{"formula": "La6Ag3N2", "sg": "I4/mmm", "xc": "DFT (r2SCAN)", "ħω_p (intraband, unscreened) [eV]": 2.63, "lowest principal unscreened plasma frequency [eV]": 0.98, "lowest volume plasmon energy Ep [eV]": 10.53, "LSPR quality factor −ε′/ε″ (λ = 633 nm)": 0.48, "solar absorptance αs (opaque) [%]": 43, "VLT (10 nm film) [%]": 51}
{"formula": "CuTe₂", "sg": "P3̄m1", "xc": "r2SCAN+rVV10", "ħω_p (intraband, unscreened) [eV]": 7.55, "lowest principal unscreened plasma frequency [eV]": 7.02, "lowest volume plasmon energy Ep [eV]": 17.45, "LSPR quality factor −ε′/ε″ (λ = 633 nm)": 2.2, "solar absorptance αs (opaque) [%]": 17, "VLT (10 nm film) [%]": 29}
{"formula": "W₃Al", "sg": "Cmcm", "xc": "DFT (r2SCAN)", "ħω_p (intraband, unscreened) [eV]": 3.33, "lowest principal unscreened plasma frequency [eV]": 2.60, "lowest volume plasmon energy Ep [eV]": 23.55, "solar absorptance αs (opaque) [%]": 43, "VLT (10 nm film) [%]": 15, "width of the photon-energy range with hyperbolic dispersion [eV]": 0.00}
{"formula": "Ba₂CuGa₇", "sg": "P4mm", "xc": "DFT (r2SCAN)", "ħω_p (intraband, unscreened) [eV]": 4.65, "lowest principal unscreened plasma frequency [eV]": 3.12, "lowest volume plasmon energy Ep [eV]": 12.05, "LSPR quality factor −ε′/ε″ (λ = 633 nm)": 0.15, "solar absorptance αs (opaque) [%]": 38, "VLT (10 nm film) [%]": 21}
{"formula": "Sr2Ag3AuZn4", "sg": "P-4m2", "xc": "DFT (r2SCAN)", "ħω_p (intraband, unscreened) [eV]": 5.43, "lowest principal unscreened plasma frequency [eV]": 4.35, "lowest volume plasmon energy Ep [eV]": 4.33, "extent of the optically clear region above the plasmon energy [eV]": 0.00, "LSPR quality factor −ε′/ε″ (λ = 633 nm)": 1.2, "solar absorptance αs (opaque) [%]": 23}
{"formula": "Y2Ir3Ge", "sg": "P63/mmc", "xc": "DFT (r2SCAN)", "ħω_p (intraband, unscreened) [eV]": 3.20, "lowest principal unscreened plasma frequency [eV]": 2.68, "lowest volume plasmon energy Ep [eV]": 16.86, "solar absorptance αs (opaque) [%]": 43, "VLT (10 nm film) [%]": 22, "width of the photon-energy range with hyperbolic dispersion [eV]": 0.00}
{"formula": "Ti₅Ru₄In", "sg": "P4/mmm", "xc": "DFT (r2SCAN)", "ħω_p (intraband, unscreened) [eV]": 2.19, "lowest principal unscreened plasma frequency [eV]": 1.08, "lowest volume plasmon energy Ep [eV]": 11.27, "solar absorptance αs (opaque) [%]": 42, "VLT (10 nm film) [%]": 12, "width of the photon-energy range with hyperbolic dispersion [eV]": 0.00}
{"formula": "Ti₂PtIn", "sg": "P4/mmm", "xc": "DFT (r2SCAN)", "ħω_p (intraband, unscreened) [eV]": 4.46, "lowest principal unscreened plasma frequency [eV]": 3.42, "lowest volume plasmon energy Ep [eV]": 13.13, "LSPR quality factor −ε′/ε″ (λ = 633 nm)": 0.00, "solar absorptance αs (opaque) [%]": 43, "VLT (10 nm film) [%]": 29}
{"formula": "MgV₂Rh₉", "sg": "P4/mmm", "xc": "DFT (r2SCAN)", "ħω_p (intraband, unscreened) [eV]": 4.93, "lowest principal unscreened plasma frequency [eV]": 4.20, "lowest volume plasmon energy Ep [eV]": 9.70, "LSPR quality factor −ε′/ε″ (λ = 633 nm)": 0.38, "solar absorptance αs (opaque) [%]": 26, "VLT (10 nm film) [%]": 7}
{"formula": "Zr5CuAl2", "sg": "Pbam", "xc": "DFT (r2SCAN)", "ħω_p (intraband, unscreened) [eV]": 2.17, "lowest principal unscreened plasma frequency [eV]": 1.90, "lowest volume plasmon energy Ep [eV]": 15.52, "LSPR quality factor −ε′/ε″ (λ = 633 nm)": 0.07, "solar absorptance αs (opaque) [%]": 42, "VLT (10 nm film) [%]": 22}
{"formula": "PdAl₄Si", "sg": "R3̄m", "xc": "DFT (r2SCAN)", "ħω_p (intraband, unscreened) [eV]": 6.01, "lowest principal unscreened plasma frequency [eV]": 4.01, "lowest volume plasmon energy Ep [eV]": 16.28, "solar absorptance αs (opaque) [%]": 36, "VLT (10 nm film) [%]": 24, "width of the photon-energy range with hyperbolic dispersion [eV]": 0.04}
{"formula": "CaAg₂ZnGa", "sg": "Imm2", "xc": "DFT (r2SCAN)", "ħω_p (intraband, unscreened) [eV]": 6.19, "lowest principal unscreened plasma frequency [eV]": 5.69, "lowest volume plasmon energy Ep [eV]": 9.91, "LSPR quality factor −ε′/ε″ (λ = 633 nm)": 1.1, "solar absorptance αs (opaque) [%]": 25, "VLT (10 nm film) [%]": 31}
{"formula": "Ca₄Y₃ScSe₈", "sg": "R3̄m", "xc": "DFT (r2SCAN)", "ħω_p (intraband, unscreened) [eV]": 4.06, "lowest principal unscreened plasma frequency [eV]": 3.27, "lowest volume plasmon energy Ep [eV]": 1.95, "extent of the optically clear region above the plasmon energy [eV]": 1.46, "solar absorptance αs (opaque) [%]": 57, "VLT (10 nm film) [%]": 87}
{"formula": "Y₂Cu₇Al₁₂", "sg": "P3̄", "xc": "DFT (r2SCAN)", "ħω_p (intraband, unscreened) [eV]": 4.29, "lowest principal unscreened plasma frequency [eV]": 3.48, "lowest volume plasmon energy Ep [eV]": 15.26, "LSPR quality factor −ε′/ε″ (λ = 633 nm)": 0.36, "solar absorptance αs (opaque) [%]": 32, "VLT (10 nm film) [%]": 15}
{"formula": "Mg5MoRh6", "sg": "Immm", "xc": "DFT (r2SCAN)", "ħω_p (intraband, unscreened) [eV]": 3.92, "lowest principal unscreened plasma frequency [eV]": 3.24, "lowest volume plasmon energy Ep [eV]": 15.28, "solar absorptance αs (opaque) [%]": 39, "VLT (10 nm film) [%]": 16, "width of the photon-energy range with hyperbolic dispersion [eV]": 0.00}
{"formula": "Mg₅Ag₄Zn₂", "sg": "P1̄", "xc": "DFT (r2SCAN)", "ħω_p (intraband, unscreened) [eV]": 7.12, "lowest principal unscreened plasma frequency [eV]": 6.47, "lowest volume plasmon energy Ep [eV]": 9.89, "LSPR quality factor −ε′/ε″ (λ = 633 nm)": 0.43, "solar absorptance αs (opaque) [%]": 24, "VLT (10 nm film) [%]": 15}
{"formula": "YCu2As2O4Se2", "sg": "C2/m", "xc": "DFT (r2SCAN)", "ħω_p (intraband, unscreened) [eV]": 1.75, "lowest principal unscreened plasma frequency [eV]": 0.10, "lowest volume plasmon energy Ep [eV]": 0.99, "extent of the optically clear region above the plasmon energy [eV]": 0.91, "solar absorptance αs (opaque) [%]": 72}
{"formula": "La₃Ti₂N₆", "sg": "I4/mmm", "xc": "DFT (r2SCAN)", "ħω_p (intraband, unscreened) [eV]": 2.31, "lowest principal unscreened plasma frequency [eV]": 0.15, "lowest volume plasmon energy Ep [eV]": 0.82, "interband threshold energy Eib [eV]": 0.91, "extent of the optically clear region above the plasmon energy [eV]": 0.09, "solar absorptance αs (opaque) [%]": 71}
{"formula": "HfPt₅", "sg": "Cmmm", "xc": "DFT (r2SCAN)", "ħω_p (intraband, unscreened) [eV]": 4.71, "lowest principal unscreened plasma frequency [eV]": 3.95, "solar absorptance αs (opaque) [%]": 39, "VLT (10 nm film) [%]": 16, "width of the photon-energy range with hyperbolic dispersion [eV]": 0.00, "mean imaginary part of the interband dielectric function from 800 to 2500 nm": 39}
{"formula": "TiTa5Mn4", "sg": "P4/mmm", "xc": "DFT (r2SCAN)", "ħω_p (intraband, unscreened) [eV]": 4.06, "lowest principal unscreened plasma frequency [eV]": 2.91, "lowest volume plasmon energy Ep [eV]": 21.15, "solar absorptance αs (opaque) [%]": 42, "VLT (10 nm film) [%]": 14, "width of the photon-energy range with hyperbolic dispersion [eV]": 0.00}
{"formula": "La2Mg4IrAu", "sg": "Amm2", "xc": "DFT (r2SCAN)", "ħω_p (intraband, unscreened) [eV]": 2.91, "lowest principal unscreened plasma frequency [eV]": 1.93, "lowest volume plasmon energy Ep [eV]": 11.42, "LSPR quality factor −ε′/ε″ (λ = 633 nm)": 0.13, "solar absorptance αs (opaque) [%]": 41, "VLT (10 nm film) [%]": 25}
{"formula": "Ta₃Si", "sg": "I4̄", "xc": "DFT (r2SCAN)", "ħω_p (intraband, unscreened) [eV]": 1.86, "lowest principal unscreened plasma frequency [eV]": 1.61, "lowest volume plasmon energy Ep [eV]": 21.31, "solar absorptance αs (opaque) [%]": 43, "VLT (10 nm film) [%]": 20, "width of the photon-energy range with hyperbolic dispersion [eV]": 0.00}
{"formula": "BaCu₃Si₂", "sg": "C2/m", "xc": "DFT (r2SCAN)", "ħω_p (intraband, unscreened) [eV]": 3.69, "lowest principal unscreened plasma frequency [eV]": 2.97, "lowest volume plasmon energy Ep [eV]": 12.16, "LSPR quality factor −ε′/ε″ (λ = 633 nm)": 0.20, "solar absorptance αs (opaque) [%]": 46, "VLT (10 nm film) [%]": 37}
{"formula": "SrMg₂Pd", "sg": "Cmcm", "xc": "DFT (r2SCAN)", "ħω_p (intraband, unscreened) [eV]": 4.53, "lowest principal unscreened plasma frequency [eV]": 3.52, "lowest volume plasmon energy Ep [eV]": 8.95, "LSPR quality factor −ε′/ε″ (λ = 633 nm)": 1.4, "solar absorptance αs (opaque) [%]": 28, "VLT (10 nm film) [%]": 45}
{"formula": "Pd₂ZnIn", "sg": "P4/mmm", "xc": "DFT (r2SCAN)", "ħω_p (intraband, unscreened) [eV]": 7.74, "lowest principal unscreened plasma frequency [eV]": 7.39, "lowest volume plasmon energy Ep [eV]": 11.99, "LSPR quality factor −ε′/ε″ (λ = 633 nm)": 2.0, "solar absorptance αs (opaque) [%]": 26, "VLT (10 nm film) [%]": 60}
{"formula": "Sc₂RuIrGa₄", "sg": "Amm2", "xc": "DFT (r2SCAN)", "ħω_p (intraband, unscreened) [eV]": 4.36, "lowest principal unscreened plasma frequency [eV]": 3.81, "lowest volume plasmon energy Ep [eV]": 16.43, "LSPR quality factor −ε′/ε″ (λ = 633 nm)": 0.14, "solar absorptance αs (opaque) [%]": 40, "VLT (10 nm film) [%]": 30}
{"formula": "Ag₂Au₃", "sg": "P4/m", "xc": "DFT (r2SCAN)", "ħω_p (intraband, unscreened) [eV]": 7.85, "lowest principal unscreened plasma frequency [eV]": 7.67, "LSPR quality factor −ε′/ε″ (λ = 633 nm)": 6.7, "solar absorptance αs (opaque) [%]": 17, "VLT (10 nm film) [%]": 64, "width of the photon-energy range with hyperbolic dispersion [eV]": 0.00}
{"formula": "LaMgRh", "sg": "Pnma", "xc": "DFT (r2SCAN)", "ħω_p (intraband, unscreened) [eV]": 2.52, "lowest principal unscreened plasma frequency [eV]": 1.91, "lowest volume plasmon energy Ep [eV]": 11.93, "solar absorptance αs (opaque) [%]": 41, "VLT (10 nm film) [%]": 23, "width of the photon-energy range with hyperbolic dispersion [eV]": 0.00}
{"formula": "La₂IrCu₃Sn₄", "sg": "P4̄m2", "xc": "DFT (r2SCAN)", "ħω_p (intraband, unscreened) [eV]": 4.07, "lowest principal unscreened plasma frequency [eV]": 3.30, "lowest volume plasmon energy Ep [eV]": 13.33, "LSPR quality factor −ε′/ε″ (λ = 633 nm)": 0.22, "solar absorptance αs (opaque) [%]": 41, "VLT (10 nm film) [%]": 30}
{"formula": "Tb2Ni3Si5", "sg": "Ibam", "xc": "DFT (r2SCAN)", "ħω_p (intraband, unscreened) [eV]": 3.36, "lowest principal unscreened plasma frequency [eV]": 2.65, "lowest volume plasmon energy Ep [eV]": 18.00, "solar absorptance αs (opaque) [%]": 45, "VLT (10 nm film) [%]": 25, "width of the photon-energy range with hyperbolic dispersion [eV]": 0.00}
{"formula": "TaCoRuIr", "sg": "Pmmm", "xc": "DFT (r2SCAN)", "ħω_p (intraband, unscreened) [eV]": 4.69, "lowest principal unscreened plasma frequency [eV]": 3.60, "lowest volume plasmon energy Ep [eV]": 9.86, "solar absorptance αs (opaque) [%]": 38, "VLT (10 nm film) [%]": 11, "width of the photon-energy range with hyperbolic dispersion [eV]": 0.00}
{"formula": "TiW₃", "sg": "P4/mmm", "xc": "DFT (r2SCAN)", "ħω_p (intraband, unscreened) [eV]": 7.16, "lowest volume plasmon energy Ep [eV]": 15.25, "LSPR quality factor −ε′/ε″ (λ = 633 nm)": 0.06, "solar absorptance αs (opaque) [%]": 36, "VLT (10 nm film) [%]": 19, "width of the photon-energy range with hyperbolic dispersion [eV]": 0.00}